compound & space group & method & result \\
\hline
Mn3O4 & I41/amd & r2SCAN+U & largest altermagnetic splitting 0.19 eV; mean altermagnetic splitting 0.038 eV \\
Ca2YbRuO6 & P21/c, no. 14 & r²SCAN & largest altermagnetic splitting 0.13 eV; mean altermagnetic splitting 0.024 eV; lead of the best altermagnetic order over the best other 5.0 meV per magnetic atom \\
FeCl2F & C2/c & r2SCAN+U & largest altermagnetic splitting 0.28 eV; mean altermagnetic splitting 0.048 eV; lead of the best altermagnetic order over the best other 43.5 meV per magnetic atom \\
MnVBr4 & P21/c, no. 14 & r2SCAN+U & largest altermagnetic splitting 0.03 eV; mean altermagnetic splitting 0.006 eV; lead of the best altermagnetic order over the best other 1.0 meV per magnetic atom \\
MnFe2O2F4 & Pnnm & r2SCAN+U+rVV10 & largest altermagnetic splitting 0.02 eV; mean altermagnetic splitting 0.002 eV; lead of the best altermagnetic order over the best other 15.6 meV per magnetic atom \\
LiLa2RuO6 & P42/n, no. 86 & r²SCAN & largest altermagnetic splitting 0.09 eV; mean altermagnetic splitting 0.013 eV; lead of the best altermagnetic order over the best other 0.7 meV per magnetic atom \\
Li2MnTeSe & I212121, no. 24 & r²SCAN & largest altermagnetic splitting 0.30 eV; mean altermagnetic splitting 0.082 eV; lead of the best altermagnetic order over the best other 14.5 meV per magnetic atom \\
LiCoCrF6 & P42nm & r2SCAN+U & largest altermagnetic splitting 0.13 eV; mean altermagnetic splitting 0.027 eV; lead of the best altermagnetic order over the best other 0.1 meV per magnetic atom \\
NaPbCu2F7 & Cc & r²SCAN & largest altermagnetic splitting 0.16 eV; mean altermagnetic splitting 0.031 eV; lead of the best altermagnetic order over the best other 3.0 meV per magnetic atom \\
MnO2 & Pbcn, no. 60 & r2SCAN+U+rVV10 & largest altermagnetic splitting 0.32 eV; mean altermagnetic splitting 0.053 eV; lead of the best altermagnetic order over the best other 0.0 meV per magnetic atom \\
BaSrFe2O5 & C2, no. 5 & r2SCAN+rVV10 & largest altermagnetic splitting 0.24 eV; mean altermagnetic splitting 0.054 eV; lead of the best altermagnetic order over the best other 4.1 meV per magnetic atom \\
ThVS3 & Pnma & r²SCAN & largest altermagnetic splitting 0.14 eV; mean altermagnetic splitting 0.021 eV; lead of the best altermagnetic order over the best other 0.1 meV per magnetic atom \\
Mn2SiO4 & I-42d, no. 122 & r2SCAN+U & largest altermagnetic splitting 0.29 eV; mean altermagnetic splitting 0.027 eV; lead of the best altermagnetic order over the best other 17.1 meV per magnetic atom \\
NiMn(TeO3)2 & P21/c, no. 14 & r2SCAN+U & largest altermagnetic splitting 0.18 eV; mean altermagnetic splitting 0.045 eV; lead of the best altermagnetic order over the best other 3.7 meV per magnetic atom \\
Na2NiFeO4 & P2/c, no. 13 & r²SCAN & largest altermagnetic splitting 0.25 eV; mean altermagnetic splitting 0.051 eV; lead of the best altermagnetic order over the best other 0.4 meV per magnetic atom \\
CoFeO(AsO4) & C2/c, no. 15 & r²SCAN & largest altermagnetic splitting 0.31 eV; mean altermagnetic splitting 0.063 eV; lead of the best altermagnetic order over the best other 80.2 meV per magnetic atom \\
AlV2O4 & I41md, no. 109 & r2SCAN+U & largest altermagnetic splitting 0.33 eV; mean altermagnetic splitting 0.054 eV \\
LiNbO3-type FeInO3 & - & r2SCAN+U & largest altermagnetic splitting 0.32 eV; mean altermagnetic splitting 0.031 eV; lead of the best altermagnetic order over the best other 48.0 meV per magnetic atom \\
FeCrO2(OH)2 & Cc & r2SCAN+U & largest altermagnetic splitting 0.27 eV; mean altermagnetic splitting 0.045 eV; lead of the best altermagnetic order over the best other 7.3 meV per magnetic atom \\
RbRu2O5Cl & Cm & r2SCAN+rVV10 & largest altermagnetic splitting 0.32 eV; mean altermagnetic splitting 0.084 eV; lead of the best altermagnetic order over the best other 0.0 meV per magnetic atom \\
VBrF & I41md & r2SCAN+U & largest altermagnetic splitting 0.15 eV; mean altermagnetic splitting 0.024 eV; lead of the best altermagnetic order over the best other 2.6 meV per magnetic atom \\
Mn2I3Cl & C2, no. 5 & r2SCAN+U+rVV10 & largest altermagnetic splitting 0.40 eV; mean altermagnetic splitting 0.066 eV; lead of the best altermagnetic order over the best other 7.6 meV per magnetic atom \\
FeTh2S5 & C2/c & r²SCAN & largest altermagnetic splitting 0.34 eV; mean altermagnetic splitting 0.063 eV; lead of the best altermagnetic order over the best other 4.1 meV per magnetic atom \\
MnFeF6 & C2/c, no. 15 & r2SCAN+U & largest altermagnetic splitting 0.30 eV; mean altermagnetic splitting 0.104 eV; lead of the best altermagnetic order over the best other 9.0 meV per magnetic atom \\